DFT results

La$_{40}$O$_{60}$ glass (at.%), Ca interstitial ($\mathrm{Ca_{i}}$) by HSE06 (remark: this method missed its lab check; a learned potential made the glass; only 2 of 4 sites gave a value) → standard deviation over sites of the vertical charge transition level above the VBM, charge +1 to +2 0.30 eV
amorphous HfAl2O5, interstitial C by HSE06 (remark: this method missed its lab check; a learned potential made the glass) → standard deviation over sites of the vertical charge transition level above the VBM, charge +3 to +4 0.78 eV, standard deviation over sites of the vertical charge transition level above the VBM, charge +3 to +2 0.61 eV, standard deviation over sites of the vertical charge transition level above the VBM, charge +2 to +1 0.17 eV, standard deviation over sites of the vertical charge transition level above the VBM, charge +1 to +2 0.25 eV, standard deviation over sites of the vertical charge transition level above the VBM, charge +1 to 0 0.27 eV, standard deviation over sites of the vertical charge transition level above the VBM, charge 0 to +1 0.26 eV
amorphous La2Hf2O7, B on Hf's site by HSE06 (remark: this method missed its lab check; a learned potential made the glass; only 3 of 6 sites gave a value) → standard deviation over sites of the vertical charge transition level above the VBM, charge 0 to -1 0.10 eV
Hf$_{18.18}$Si$_{18.18}$N$_{18.18}$O$_{45.45}$ glass (at.%), Si-site Se ($\mathrm{Se_{Si}}$) by HSE06 (remark: this method missed its lab check in oxides; a learned potential made the glass) → standard deviation over sites of the vertical charge transition level above the VBM, charge -1 to 0 0.46 eV